Calculated properties

Crystal	Symmetry	Functional	Colour CIELAB (L*)	Colour CIELAB (a*)	Colour CIELAB (b*)	Colour CIELAB (C*)
tetragonal barium magnesium gold germanide Ba2Mg4AuGe3	#115	r2SCAN	67	5	-10	11